Calculated properties

## face-centered cubic thorium
PBEsol+SOC results
Allen–Dynes logarithmically averaged phonon energy: 9.5 meV
Allen–Dynes root-mean-square phonon frequency ω2: 10 meV
EPC constant λ × second moment of the phonon energy ⟨ω²⟩: 52 meV²
energy below which phonons contribute 50% of the EPC constant λ: 9.5 meV
ħω_max: 16 meV